LDA run on YFeC2 (Cc) finished: unit cell volume = 183.4 Å³, number of atoms in the cell = 16
r²SCAN run on ScHf4Ti4N11 (C2/m) finished: unit cell volume (40 atoms) = 465.6 Å³, volume per atom = 11.64 Å³
r²SCAN run on NaCoIn5 (P4/mmm) finished: unit cell volume (7 atoms) = 155.4 Å³, volume per atom = 22.20 Å³
r²SCAN run on perovskite DyVO3 finished: unit cell volume = 223.6 Å³, number of formula units Z = 4, volume per atom = 11.18 Å³
r²SCAN run on Ag15Cd4O20 (R3c) finished: unit cell volume (hexagonal axes) = 3143 Å³, number of atoms in the cell = 234
HSE06 run on LiNaPb2Cl6 (R3) finished: unit cell volume (hexagonal axes) = 819.3 Å³, number of formula units Z = 3, volume per atom = 27.31 Å³
PET-OMat-S (machine-learned potential) run on TlPbI3 (Pm-3m) finished: unit cell volume (5 atoms) = 252.8 Å³, volume per atom = 50.56 Å³
GGA-PBEsol run on MnPt4Ni4 (I4/mmm) finished: unit cell volume = 231.3 Å³, number of formula units Z = 2